Calculated properties

Task: estimate the r2SCAN+SOC result for substitutional gallium on the indium site (site 2 of 4) in tetragonal In₇P₅As₂ [I-4m2] (1-in-14 replacement) (remark: doubtful: it includes the strain energy of another functional's geometry).
Answer: substitution energy -0.10 eV

Task: estimate the DFT-LDA result for 1T-platinum diselenide [P-3m1] (+1.5% strain along [11-20], no Poisson relaxation) (remark: doubtful: it relaxed to a cell whose proportions differ from the given one's by over 8%).
Answer: density of states within about 0.2 eV of the Fermi level 0.280 states/eV per atom, mean Fermi velocity 4.674 10⁵ m/s, energy relative to the unstrained cell 2.709 meV/atom and uniaxial stress, positive in tension 3.023 GPa

Q: What does r2SCAN meta-GGA give for the (230) facet of orthorhombic GaMg₂PN₄ [Pmn2₁] (outermost layer MgGa (out of Mg₄Ga₂P₂N₄), subsurface N, N, Mg₃GaP₂N₄ (out of Mg₄Ga₂P₂N₄) and N, from the bulk band edges)?
A: The surface ionization energy is 4.46 eV.

Task: estimate the r2SCAN meta-GGA result for triclinic Tl₂MgCaBrCl₅ [P1] (P = 2 GPa).
Answer: lowest optical phonon at the zone centre (negative if imaginary) 30.84 cm⁻¹, mean electronic relative permittivity 3.591 and long-wavelength refractive index (mean over directions) 1.895

Q: What does Boltzmann equation in r2SCAN give for tetragonal CdNdPO [P4/nmm] (temperature: 300)?
A: The mean lattice thermal conductivity at 300 K by the Boltzmann equation in r2SCAN is 5.83 W/(m K), the lattice thermal conductivity in r2SCAN at 300 K in the worst direction is 2.97 W/(m K), the ratio of the lattice thermal conductivity in r2SCAN at 300 K in the best direction to that in the worst is 2.4, the mean width of the phonons, as a share of their frequency, in r2SCAN at 300 K is 2.5 % and the share of the lattice thermal conductivity that is tunnelling between modes at 300 K by the Boltzmann equation in r2SCAN is 2.11 %.

Q: What does r2SCAN+rVV10 give for orthorhombic Al₂BaSe₂S₂ [Cccm] (at T = 600 K)?
A: The median free path (heat carriers) is 9.9 nm, the median speed (heat carriers) is 2.0 km/s and the median lifetime (heat carriers) is 5.4 ps.

Task: estimate the DFT-LDA result for orthorhombic B₄N₂PAs [Pmm2].
Answer: formation energy -0.28 eV/atom

Q: What does DFT (PBEsol) give for orthorhombic PbHfO₄ [Pmmm] (remark: without LO-TO splitting)?
A: The highest zone-center phonon frequency is 713 cm-1.